DFT results

Boltzmann transport at a constant relaxation time (r2SCAN's bands fitted to HSE06's, with spin-orbit coupling) run on pyrite-type MgTe2, temperature: 600, bands: hse06, doping: 21 finished: Seebeck coefficient at 600 K and a hole concentration of 10²¹ cm⁻³ in the constant relaxation time approximation = 93 μV/K, conductivity effective mass m*c at 600 K for a hole concentration of 10²¹ cm⁻³ = 0.77 m_0, Nv*K* (p = 10²¹ cm⁻³, T = 600 K) = 3.1, p-type PF_max (600 K, τ = 10 fs) = 41.7 μW/(cm K²), doping-optimized p-type power factor along the most favorable axis at 600 K for a 10 fs scattering time = 41.7 μW/(cm K²), p-type PF_best/PF_worst at 600 K and the optimal doping for the best axis = 1.0